Computed values

formula, space group, functional, static permittivity
Cd5B3O9Cl, Cm, r²SCAN, 13.9
Bi24Ta2O41, P222, r²SCAN, 55.1
SrCaMn(PO4)2, P-1, r²SCAN+U and HSE06, 9.0
K2Sn(NH2)6, R-3, r²SCAN, 4.9